{"compound": "LaIr4Ge2", "space_group": "P42/mnm", "method": "DFT-r2SCAN", "average Bader volume per La atom [Å³]": 19.6, "average Bader volume per Ir atom [Å³]": 18.1, "average Bader volume per Ge atom [Å³]": 13.6}
{"compound": "MgAu2Zn4", "space_group": "R-3m", "method": "DFT-r2SCAN", "average Bader volume per Mg atom [Å³]": 5.7, "average Bader volume per Au atom [Å³]": 24.9, "average Bader volume per Zn atom [Å³]": 15.1}
{"compound": "Ag2GeSiS4", "space_group": "Pmn21", "method": "DFT-r2SCAN", "average Bader volume per Ag atom [Å³]": 21.3, "average Bader volume per Ge atom [Å³]": 20.3, "average Bader volume per Si atom [Å³]": 6.0, "average Bader volume per S atom [Å³]": 26.3}
{"compound": "Sc2Ir4AlSi3", "space_group": "P-4m2", "method": "DFT-r2SCAN", "average Bader volume per Sc atom [Å³]": 11.2, "average Bader volume per Ir atom [Å³]": 25.5, "average Bader volume per Al atom [Å³]": 5.4, "average Bader volume per Si atom [Å³]": 10.1}
{"compound": "TiNi9Sn2", "space_group": "P4/mmm", "method": "DFT-r2SCAN", "average Bader volume per Ti atom [Å³]": 8.9, "average Bader volume per Ni atom [Å³]": 11.9, "average Bader volume per Sn atom [Å³]": 14.7}
{"compound": "YRuRhGe2", "space_group": "I-4m2", "method": "DFT-r2SCAN", "average Bader volume per Y atom [Å³]": 15.5, "average Bader volume per Ru atom [Å³]": 19.1, "average Bader volume per Rh atom [Å³]": 19.0, "average Bader volume per Ge atom [Å³]": 16.9}
{"compound": "ScRuZn", "space_group": "I4mm", "method": "DFT-r2SCAN", "average Bader volume per Sc atom [Å³]": 10.5, "average Bader volume per Ru atom [Å³]": 21.6, "average Bader volume per Zn atom [Å³]": 15.4}
{"compound": "In3Sb2", "space_group": "P-3m1", "method": "r²SCAN+rVV10", "average Bader volume per In atom [Å³]": 27.1, "average Bader volume per Sb atom [Å³]": 35.2}
{"compound": "Ca3Ni8In4", "space_group": "P63mc", "method": "DFT-r2SCAN", "average Bader volume per Ca atom [Å³]": 14.2, "average Bader volume per Ni atom [Å³]": 15.6, "average Bader volume per In atom [Å³]": 22.4}
{"compound": "CsCl-type CdO", "method": "DFT-r2SCAN", "average Bader volume per Cd atom [Å³]": 12.8, "average Bader volume per O atom [Å³]": 11.3}
{"compound": "LaRh2SnGe", "space_group": "P4/nmm", "method": "DFT-r2SCAN", "average Bader volume per La atom [Å³]": 21.3, "average Bader volume per Rh atom [Å³]": 20.9, "average Bader volume per Sn atom [Å³]": 20.3, "average Bader volume per Ge atom [Å³]": 16.6}
{"compound": "Zr2Ni2SnSb", "space_group": "I-42d", "method": "DFT-r2SCAN", "average Bader volume per Zr atom [Å³]": 15.1, "average Bader volume per Ni atom [Å³]": 16.3, "average Bader volume per Sn atom [Å³]": 24.9, "average Bader volume per Sb atom [Å³]": 26.4}